Calculated properties

Cs₃AcBi₂O₆ (P3̄m1); r2SCAN+rVV10; computed direct band gap: 3.40 eV; computed E_g (with SOC): 3.11 eV
GdAg₇CdSn₃Te₄Se₈ (P1); r2SCAN+rVV10; volumetric mass density: 6.11 g/cc; energy relative to competing phases: 106 meV atom⁻¹; cohesive energy of the solid: 3.29 eV per atom
Pr2Te4O11 (C2/c), on the r2SCAN structure; r2SCAN0 (remark: 4f levels left out); computed band gap: 5.68 eV
La5Ru3Zn2 (I213), 99Ru Mössbauer spectrum; r²SCAN; isomer shift (IS) at the Ru site relative to Ru metal: 0.04 mm/s; Ru Mössbauer quadrupole coupling constant e²qQ: -1.25 mm/s; EFG V_zz (Ru): -16.2 ×10²¹ V/m²; EFG asymmetry parameter η at the Ru site: 0.60
CuAlGeS₄(001) (I4̄), half a layer of Ge termination above 2 S; r²SCAN; averaged surface energy E_surf: 0.69 J m-2; height of occupied surface states above the valence-band maximum (VBM): 0.21 eV; energy of the lowest unoccupied surface state below the CBM: 0.42 eV; azimuthally averaged mean surface stress (tensile > 0): 1.1 N/m
IrSb2 (P21/c); TPSS (remark: doubtful: it includes the strain energy of another functional's geometry); formation enthalpy: -0.35 eV per atom
CdSe (P6₃mc), H interstitial (Hᵢ), at the chemical potential limit most favorable to the defect; r2SCAN+rVV10 with HSE06 band edges (remark: further charges may be stable); defect formation energy at mid-gap: 1.40 eV
VP₄ (C2/m); r²SCAN; average volume per atom: 16.0 Å^3/atom
Na4PoSe (P4/mmm); r2SCAN+rVV10; formation enthalpy: -1.08 eV per atom
CuGeO₃ (P2₁/c); r²SCAN; Pugh's ratio B/G: 2.45; longitudinal wave velocity: 6.83 km s⁻¹; transverse elastic wave velocity v_t: 3.51 km s⁻¹; mean sound velocity v_m: 3.93 km s⁻¹; characteristic Debye temperature Θ: 540 K; glass limit of κ_lat: 1.6 W/m·K
Cr₃Ge₅Se₂Te₆ (Cm); PBEsol; volumetric mass density: 6.439 g/cc; mean nearest-neighbour (NN) spacing: 2.769 Å; length of lattice vector a: 7.036 Å; cell parameter along the b axis: 4.030 Å; cell length c: 26.33 Å; lattice angle β of the conventional cell: 94.89 degrees
Sc2Cl3 (C2/m); r2SCAN+rVV10 shifted to the HSE06 gap; static index of refraction (electronic only): 2.63; high-frequency dielectric constant ε_∞: 6.92; n at 589 nm: 1.70; optical birefringence (λ → ∞): 0.109; Δn at 589 nm: 0.411; optical absorption edge at 1 μm⁻¹ (direct transitions only): 1.26 eV
Mg₂HfO₄ (Fd3̄m), conduction-band electrons; r2SCAN + spin-orbit coupling; S (900 K, doping 1e+18 cm⁻³): -520 uV/K; S (900 K, doping 1e+19 cm⁻³): -323 uV/K; S (900 K, doping 1e+20 cm⁻³): -144 uV/K
SrSO₄ (I4₁/a); HSE06; computed band gap: 7.97 eV
Ca₃MgO₄(010) (Pmmm), Ca₂O₂ termination above CaMgO₂, from the bulk band edges; HSE06; surface ionization potential (IP): 4.53 eV
Ba₃MgSb₂O₉ (P6₃/mmc), T/K = 600; r²SCAN; median heat-carrier MFP: 7.6 nm; median heat-carrier speed: 2.6 km s⁻¹; median heat-carrier lifetime: 2.9 ps